DFT results

Task: estimate the PET-OMAD-S (machine-learned potential) result for tetragonal Al3ZnY4 (P4/mmm).
Answer: volume of the conventional unit cell 179.6 Å³ and number of formula units Z 1